Q: What does r2SCAN+rVV10 give for the (0001) facet of 1T-PtS2?
A: The surface energy is 0.20 J/m².

Q: What does DFT (r2SCAN) give for TiFeNi14 (P4/mmm)?
A: The largest atomic moment is 3.22 μB, the magnetisation is 0.76 T, the size of the spin polarisation at Fermi level is 73 % and the lead of parallel spins over the best other order is 34 meV per magnetic atom.